Computed values

Compound & Symmetry & Functional & Bulk modulus B [GPa] \\
\hline
orthorhombic Ca$_2$InN & Cmcm & r2SCAN & 48 \\
orthorhombic Cd$_2$Hg$_2$SeTe$_3$ & Pmm2 & PBEsol & 44 \\